DFT results

Compound, Space group, System, Functional, Remark, Result
bixbyite In2O3, -, silicon replacing indium complexed with an oxygen vacancy defect (Si_{In}–Vac_{O}), PBE0, -, "pair binding energy (Si_{In} (q = +1) + Vac_{O} (q = +2) -> (Si_{In}–Vac_{O}) (q = +3), positive if bound) 0.58 eV"
diamond cubic Si, Fd-3m, B on Si's site next to interstitial Ni, DFT-HSE06, -, "pair binding energy (Fermi level at the valence band maximum, positive if bound) 0.62 eV; pair binding energy (Fermi level in the middle of the gap, positive if bound) 0.09 eV; pair binding energy (Fermi level at the conduction band minimum, positive if bound) 0.09 eV; pair binding energy (neutral defects, positive if bound) 0.62 eV"
alpha-Al2O3, "R-3c, rhombohedral", carbon replacing aluminum complexed with magnesium replacing aluminum (C_{Al}–Mg_{Al}), DFT-HSE06, -, "pair binding energy (Fermi level at the valence band maximum, positive if bound) 0.62 eV; pair binding energy (Fermi level in the middle of the gap, positive if bound) 0.82 eV; pair binding energy (neutral defects, positive if bound) 4.88 eV"
h-BN, -, carbon replacing boron complexed with magnesium replacing boron (C_{B}–Mg_{B}), PBE0, C_B–Mg_B(-2) has rearranged away from the named sites, "pair binding energy (C_{B} (q = -1) + Mg_{B} (q = -1) -> (C_{B}–Mg_{B}) (q = -2), positive if bound) 0.99 eV"
α-quartz SiO2, "P3_221, trigonal", germanium replacing silicon complexed with sulfur replacing oxygen (Ge_{Si}–S_{O}), DFT-HSE06, Ge_Si–S_O(+3) may not be converged; the host may rearrange around Ge_Si–S_O(+3); S_O(+2) may not be converged; the host may rearrange around S_O(+2), "pair binding energy (Fermi level at the valence band maximum, positive if bound) 1.34 eV"
MgO, "Fm-3m, cubic", lithium replacing magnesium complexed with sodium replacing magnesium (Li_{Mg}–Na_{Mg}), DFT-HSE06, -, "pair binding energy (Fermi level at the valence band maximum, positive if bound) 0.49 eV; pair binding energy (Fermi level in the middle of the gap, positive if bound) -0.46 eV; pair binding energy (Fermi level at the conduction band minimum, positive if bound) -0.46 eV; pair binding energy (neutral defects, positive if bound) 0.51 eV"
4H-SiC, P63mc, C on Si's site next to interstitial C, DFT-r2SCAN, -, "pair binding energy (C_{Si} (q = 0) + C_{i} (q = +2) -> (C_{Si}–C_{i}) (q = +2), positive if bound) 3.74 eV; pair binding energy (C_{Si} (q = 0) + C_{i} (q = +1) -> (C_{Si}–C_{i}) (q = +1), positive if bound) 3.61 eV; pair binding energy (C_{Si} (q = 0) + C_{i} (q = 0) -> (C_{Si}–C_{i}) (q = 0), positive if bound) 3.53 eV; pair binding energy (C_{Si} (q = 0) + C_{i} (q = -1) -> (C_{Si}–C_{i}) (q = -1), positive if bound) 3.40 eV"
ZrHfO4, "Pc, monoclinic", "aluminum replacing zirconium complexed with yttrium replacing zirconium (Al_{Zr}–Y_{Zr}), an ordered alloy", DFT-r2SCAN, the host may rearrange around Al_Zr–Y_Zr(+1); the host may rearrange around Al_Zr(+1), "pair binding energy (Al_{Zr} (q = +1) + Y_{Zr} (q = 0) -> (Al_{Zr}–Y_{Zr}) (q = +1), positive if bound) 0.80 eV"
beta-Ga2O3, C2/m, Ca on Ga's site next to Hf on Ga's site, DFT-r2SCAN, -, "pair binding energy (Ca_{Ga} (q = 0) + Hf_{Ga} (q = +1) -> (Ca_{Ga}–Hf_{Ga}) (q = +1), positive if bound) 0.27 eV; pair binding energy (Ca_{Ga} (q = -1) + Hf_{Ga} (q = +1) -> (Ca_{Ga}–Hf_{Ga}) (q = 0), positive if bound) 0.56 eV"
HfO2, "Pca2_1, orthorhombic", magnesium replacing hafnium complexed with silicon replacing hafnium (Mg_{Hf}–Si_{Hf}), PBE0, -, "pair binding energy (Mg_{Hf} (q = -2) + Si_{Hf} (q = 0) -> (Mg_{Hf}–Si_{Hf}) (q = -2), positive if bound) 0.36 eV; pair binding energy (Mg_{Hf} (q = -2) + Si_{Hf} (q = -1) -> (Mg_{Hf}–Si_{Hf}) (q = -3), positive if bound) 0.18 eV"
α-SnO, P4/nmm, In on Sn's site next to a vacancy of Sn, DFT-HSE06, -, "pair binding energy (In_{Sn} (q = -1) + Vac_{Sn} (q = -2) + 2 h⁺ -> (In_{Sn}–Vac_{Sn}) (q = -1), positive if bound) 0.27 eV; pair binding energy (In_{Sn} (q = -1) + Vac_{Sn} (q = -2) -> (In_{Sn}–Vac_{Sn}) (q = -3), positive if bound) -0.29 eV"
sinoite (Si2N2O), -, fluorine replacing oxygen complexed with fluorine replacing oxygen (F_{O}–F_{O}), DFT-r2SCAN, -, "pair binding energy (F_{O} (q = +1) + F_{O} (q = +1) -> (F_{O}–F_{O}) (q = +2), positive if bound) -0.47 eV; pair binding energy (F_{O} (q = -1) + F_{O} (q = +1) -> (F_{O}–F_{O}) (q = 0), positive if bound) 0.71 eV; pair binding energy (F_{O} (q = -1) + F_{O} (q = -1) -> (F_{O}–F_{O}) (q = -2), positive if bound) -0.46 eV"
wurtzite GaN, -, cadmium replacing gallium complexed with indium replacing gallium (Cd_{Ga}–In_{Ga}), DFT-HSE06, -, "pair binding energy (Cd_{Ga} (q = +1) + In_{Ga} (q = 0) -> (Cd_{Ga}–In_{Ga}) (q = +1), positive if bound) 0.01 eV; pair binding energy (Cd_{Ga} (q = 0) + In_{Ga} (q = 0) -> (Cd_{Ga}–In_{Ga}) (q = 0), positive if bound) -0.01 eV; pair binding energy (Cd_{Ga} (q = -1) + In_{Ga} (q = 0) -> (Cd_{Ga}–In_{Ga}) (q = -1), positive if bound) -0.06 eV"
wurtzite AlN, P63mc, C on N's site next to Ga on Al's site, PBE0, -, "pair binding energy (C_{N} (q = +1) + Ga_{Al} (q = 0) -> (C_{N}–Ga_{Al}) (q = +1), positive if bound) 0.22 eV; pair binding energy (C_{N} (q = 0) + Ga_{Al} (q = 0) -> (C_{N}–Ga_{Al}) (q = 0), positive if bound) 0.23 eV; pair binding energy (C_{N} (q = -1) + Ga_{Al} (q = 0) -> (C_{N}–Ga_{Al}) (q = -1), positive if bound) 0.26 eV"
hexagonal La2O3, "P-3m1, trigonal", nitrogen replacing oxygen complexed with silicon replacing lanthanum (N_{O}–Si_{La}), DFT-HSE06, -, "pair binding energy (N_{O} (q = -1) + Si_{La} (q = +1) -> (N_{O}–Si_{La}) (q = 0), positive if bound) 0.56 eV; pair binding energy (N_{O} (q = -1) + Si_{La} (q = -1) -> (N_{O}–Si_{La}) (q = -2), positive if bound) 0.38 eV"
monoclinic ZrO2, P21/c, Sr on Zr's site next to a vacancy of O, DFT-r2SCAN, the host may rearrange around Sr_Zr–v_O(+2); the host may rearrange around Sr_Zr(0), "pair binding energy (Sr_{Zr} (q = 0) + Vac_{O} (q = +2) -> (Sr_{Zr}–Vac_{O}) (q = +2), positive if bound) 0.93 eV"